ordered MgS0.5Se0.5 (P3m1) was studied in DFT (PBEsol), where its unit-cell volume equals 97.08 Å³ and its number of atoms in the cell equals 4. Within r2SCAN meta-GGA, Ni2SiSn (Pmmn) is found to have a conventional cell volume of 116.9 Å³, a number of formula units Z of 2 and a volume per atom of 14.61 Å³. Within r2SCAN+D3(BJ)-ATM+SOC, silver tetrachloroaurate (AgAuCl4) (C2/c) is found to have a unit cell volume (Z = 4) of 590.0 Å³. D022 titanium trialuminide was studied in MACE-MPA-0 (machine-learned potential), where its unit cell volume (Z = 2) equals 124.6 Å³ and its volume per atom equals 15.57 Å³. Within r2SCAN meta-GGA, FRhS (C2/m) is found to have a unit-cell volume of 193.8 Å³, a number of atoms in the cell of 12 and a volume per atom of 16.15 Å³. Within DFT (PBEsol), AuC2SnTi4 (P-6m2) is found to have a unit cell volume (Z = 1) of 112.2 Å³. ordered Si0.5Ge0.5 (Fmmm) was studied in M06-SX, where its volume of the conventional unit cell equals 354.6 Å³ and its number of atoms in the cell equals 16. MnAl2Te4 (I-42m) was studied in DFT-LDA, where its unit cell volume (14 atoms) equals 414.8 Å³. Al2AsInN2 (P3m1) was studied in vdW-DF2, where its unit cell volume equals 204.7 Å³, its number of atoms in the cell equals 12 and its volume per atom equals 17.06 Å³. Within vdW-DF-cx, FeCr2O4 (Fd-3m) is found to have a unit cell volume (Z = 8) of 569.5 Å³. Al2BInN4 (Pmm2) was studied in PET-OMAD-S (machine-learned potential), where its unit-cell volume (Z = 1) equals 84.30 Å³ and its volume per atom equals 10.54 Å³. Cu2FP (R-3m) was studied in DFT (PBEsol), where its unit cell volume (hexagonal axes, 12 atoms) equals 146.1 Å³ and its volume per atom equals 12.18 Å³. Sr-122 (SrFe2As2) (I4/mmm) was studied in r2SCAN meta-GGA, where its volume of the unit cell equals 199.9 Å³ and its number of formula units Z equals 2. Within optB88-vdW, zinc oxide (ZnO) (P42/mmc) is found to have a unit cell volume (Z = 2) of 49.29 Å³ and a volume per atom of 12.32 Å³. Al3As2P (P3m1) was studied in GFN1-xTB (tight binding), where its cell volume V (12 atoms) equals 258.0 Å³. Within r2SCAN meta-GGA, CsRbHCl (R3m) is found to have a unit cell volume (hexagonal axes) of 417.8 Å³, a number of formula units Z of 3 and a volume per atom of 34.81 Å³.